Computed values

[r²SCAN] Ba2Ag2CoO2Se2(0 0 1) slab [I4/mmm], a half-occupied layer of Se termination above 2 Ag, from the bulk band edges: surface IP = 6.1 eV
[r2SCAN+U] CaMnF5 [C2/c], (10-2) surface, ending in F over CaMnF3, from the bulk band edges: surface IP = 6.8 eV
[r2SCAN+rVV10] W3MoSe4S4 [P-6m2], (0001) surface, ending in Se over W, from the bulk band edges: surface IP = 5.2 eV
[r2SCAN+rVV10+SOC] CsScS2(11-20) slab [R3m], thickness t = 5.7 Å: surface IP = 4.1 eV
[HSE] VIrGe(3 1 1) slab [F-43m], a half-occupied layer of Ir termination above V, from the bulk band edges: surface IP = 4.5 eV
[HSE] YAsP4(1 0 0) slab [P21/m], Y termination above As, from the bulk band edges: surface IP = 5.3 eV
[r²SCAN] PdSi3P4(1 1 0) slab [I-42m], PdSiP2 termination above Si2P2, from the bulk band edges: surface IP = 5.5 eV
[r2SCAN+D3(BJ)] Sc2BiSbTe6 [Cm], isolated sheet, layer count 2 (remark: doubtful): surface IP = 5.3 eV